Within DFT-PBEsol, Au1 Ge1 Sb1 in P213 is found to have a unit cell volume of 261.7 Å³ and a number of atoms in the cell of 12.
Within DFT-PBEsol, intermetallic CrAu5 in P2/m (remark: not the ground state; doubtful: it relaxed to a cell whose proportions differ from the given one's by over 8%) is found to have a unit cell volume of 99.82 Å³ and a number of atoms in the cell of 6.
mercury cadmium tantalum oxide (HgCd3Ta4O14) in R-3m was studied in DFT-HSE06, where its unit cell volume (hexagonal axes) equals 846.8 Å³ and its number of formula units Z equals 3.
copper mercury scandium selenide (CuHg2ScSe4) in Cm was studied in DFT-PBEsol, where its unit cell volume (Z = 2) equals 417.3 Å³.
radium palladium chloride (RaPdCl6) in R-3m was studied in PET-MAD-S 1.6 (machine-learned potential), where its unit cell volume (hexagonal axes, Z = 3) equals 649.6 Å³.
Within DFT-HSE06, silver magnesium zinc arsenide (Ag2MgZnAs2) in P-4m2 is found to have a unit cell volume (6 atoms) of 121.9 Å³ and a volume per atom of 20.31 Å³.
Within MACE-MPA-0 (machine-learned potential), Br1 Cl3 Pd1 Tl2 in Amm2 is found to have a unit cell volume of 488.0 Å³ and a number of formula units Z of 2.
siderite (iron carbonate) was studied in HSEsol, where its unit cell volume (hexagonal axes, 30 atoms) equals 284.1 Å³.
Cs2 K2 P1 Sb3 Zn4 in Cm was studied in PET-MAD-S 1.6 (machine-learned potential), where its unit cell volume equals 759.3 Å³, its number of atoms in the cell equals 24 and its volume per atom equals 31.64 Å³.
Within GFN1-xTB (tight binding), niobium tungsten molybdenum sulfide (NbW2MoS8) in P-6m2 is found to have a unit cell volume (12 atoms) of 204.2 Å³ and a volume per atom of 17.02 Å³.
Within DFT-r2SCAN, intermetallic Mn2GaBi in P4/nmm is found to have a unit cell volume (Z = 2) of 163.0 Å³ and a volume per atom of 20.37 Å³.
intermetallic Ta3CuZn2 in P4/mmm was studied in DFT-r2SCAN, where its unit cell volume equals 92.45 Å³, its number of atoms in the cell equals 6 and its volume per atom equals 15.41 Å³.
Within DFT-r2SCAN, intermetallic CrZn in Fd-3m is found to have a unit cell volume of 228.3 Å³, a number of formula units Z of 8 and a volume per atom of 14.27 Å³.
Cd2 S1 Se4 Zn3 in C2 was studied in DFT-PBEsol, where its unit cell volume equals 476.0 Å³, its number of atoms in the cell equals 20 and its volume per atom equals 23.80 Å³.
Sr2PbO4-type cadmium stannate was studied in CHGNet 0.3.0+D3(BJ) (machine-learned potential), where its unit cell volume equals 181.5 Å³ and its number of formula units Z equals 2.
Co3Zn in P4/mmm was studied in PET-OMat-S (machine-learned potential), where its unit cell volume equals 45.93 Å³ and its number of formula units Z equals 1.
Within DFT-r2SCAN, lithium gadolinium phosphide (Li3GdP2) in P-3m1 is found to have a unit cell volume (6 atoms) of 98.34 Å³.
Within DFT-PBE, intermetallic Zr4CuHg in P4/mmm is found to have a unit cell volume (6 atoms) of 125.8 Å³.
Cl1 Se1 Y1 in Pmmn was studied in DFT-r2SCAN, where its unit cell volume equals 178.7 Å³ and its number of formula units Z equals 2.
Within DFT-r2SCAN, Mg3N2 (magnesium nitride) in P63/mmc is found to have a unit cell volume (Z = 2) of 125.1 Å³.
Within DFT-PBEsol, C2 Ge2 Pb3 Sn1 in Pmm2 is found to have a unit cell volume of 191.2 Å³ and a number of atoms in the cell of 8.
Sb4 Se3 Te3 in Cm was studied in PBE+D3(BJ), where its unit cell volume equals 576.5 Å³ and its number of formula units Z equals 2.
Within DFT-PBEsol, strontium nickel ruthenium germanide (SrNiRuGe2) in I-4m2 is found to have a unit cell volume (Z = 2) of 180.1 Å³.
Nb1 Rb2 Se8 Ta1 Tl4 in P-42m was studied in DFT-r2SCAN, where its unit cell volume equals 528.3 Å³ and its number of formula units Z equals 1.